Simulation summary

Formula  Space group  Functional  Remark  {001} Wulff area fraction [%]
In2GeSe  I-42d  r2SCAN+rVV10  -  1
Cu2MgSiS4  I-42m  r2SCAN+rVV10  with most of the surface rearranged  23